Calculated properties

Formula & Symmetry & Case & Functional & Remark & Result & experiment \\
\hline
GdPS4 & I41/acd & at 600 K & r²SCAN & - & lattice thermal conductivity 1.0 W m⁻¹ K⁻¹; isotopically pure lattice thermal conductivity 1.0 W m⁻¹ K⁻¹; κ_lat (grain size 100 nm) 0.77 W m⁻¹ K⁻¹; thermal diffusivity of the lattice 0.59 mm²/s; CV/V 1.70 MJ/(m³ K); specific-heat-weighted anharmonic phonon linewidth in percent of frequency 5.9 & - \\
Mg2In6Ga & C2/m & - & r²SCAN & - & indium 5s occupation number per atom 1.3; occupied In 5s band center relative to the Fermi level -4.90 eV; indium 5p occupation number per atom 2.0; occupied In 5p band center relative to the Fermi level -3.56 eV; gallium 4s occupation number per atom 1.5; occupied Ga 4s band center relative to the Fermi level -5.21 eV & - \\
c-Si & - & Au_Si-Bi_Si complex & r²SCAN & at or just beyond a band edge in HSE06 & (+2/+1) thermodynamic transition level above the valence band edge -0.15 eV; (−1/−2) thermodynamic transition level above the valence band edge 0.93 eV & - \\
Rb2Cr2O7 & P-1 & - & r²SCAN & - & energy above the ground-state hull 0.0 meV/atom; cohesive energy (E_coh) 4.61 eV/atom; mass per unit volume 3.28 g/cm^3 & density 3.125 g/cm³ (triclinic) \\
RbNa2H3 & Immm & +1.5% uniaxial strain along [001], other dimensions held & r²SCAN & - & lowest zone-center optical phonon frequency (negative if imaginary) 74.10 cm^-1 & - \\
Sc4CoCu2 & Cmmm & - & r²SCAN & - & Bader volume averaged over Sc sites 13.0 Å^3; Bader volume averaged over Co sites 26.3 Å^3; Bader volume averaged over Cu sites 25.3 Å^3 & - \\
η-Zr3Zn3O & - & - & r²SCAN & - & formation energy per atom -1.07 eV/atom & - \\
Th3Pd5-type Er3Si5 & - & - & r2SCAN+rVV10 & - & formation energy per atom -0.73 eV/atom & - \\
LiCu3Ge2O6 & C2/m & - & r²SCAN & - & shear modulus of elasticity 69 GPa; modulus of elasticity in tension 180 GPa & - \\
SrCoOSe & P63mc & at 600 K & r²SCAN & - & κ-weighted median phonon group velocity for transport along the most conductive direction 1.6 km s⁻¹; median lifetime of heat-carrying phonons along the direction of highest thermal conductivity 5.1 ps & - \\
Cu4SnP10 & R3m & at 600 K & r²SCAN & - & phononic part of the thermal conductivity for heat flow along the crystallographic a axis 1.2 W m⁻¹ K⁻¹; κ_lat (b axis) 1.2 W m⁻¹ K⁻¹; lattice thermal conductivity along the c axis 1.4 W m⁻¹ K⁻¹ & - \\
CaAgAuSi2 & I-4m2 & - & r²SCAN & - & Drude plasma frequency 5.61 eV; r.m.s. Fermi speed 9.49 ×10⁵ m/s; ρλ 15.0 ×10⁻¹⁶ Ω m²; ħω_p,min 5.26 eV; max. plasma freq. 6.25 eV; resistivity–mean free path product along the best axis 12.4 ×10⁻¹⁶ Ω m² & - \\
rutile GeO2 & P42/mnm & Sb_Ge-Vac_Ge complex & r²SCAN & the host may rearrange around Sb_Ge–v_Ge(0); the host may rearrange around v_Ge(-1); v_Ge can rearrange into a lower defect & association energy ((Sb_Ge–Vac_Ge)^{×} formed from Sb_Ge^{•} + Vac_Ge′, isolated defects minus complex) 1.05 eV & - \\
t-HfO2(100)/tetragonal GeO2(110) heterointerface & - & - & r2SCAN+rVV10 with HSE06 band edges & - & valence-band offset (HfO2 minus GeO2) -0.526 eV; conduction-band offset (HfO2 minus GeO2) 2.03 eV & - \\
BaGdCuTe2Se & Cmcm & - & r2SCAN+rVV10 & - & mean combined spin moment of each Gd atom and the polarization it induces 7 Bohr magnetons & - \\
Sr2Au3Zn4Ga & P-4m2 & - & r²SCAN & - & width of the hyperbolic frequency range 0.00 eV; average imaginary part of the interband relative permittivity (800–2500 nm) 39 & - \\